Simulation summary

TiHfNbC₃ [I4mm] by DFT-PBEsol -> conventional cell volume 133.0 Å³, number of atoms in the cell 12, volume per atom 11.09 Å³
AuGaO₃ [C2/c] by DFT-PBEsol -> conventional cell volume 239.1 Å³, number of formula units Z 4
Ca2SnO4 [Pbam] by MACE-MPA-0 (machine-learned potential) -> conventional cell volume 189.1 Å³, number of formula units Z 2
Hg₅S₃Se₂ [C2] by PET-OMat-S (machine-learned potential) -> conventional cell volume 569.2 Å³, number of formula units Z 2, volume per atom 28.46 Å³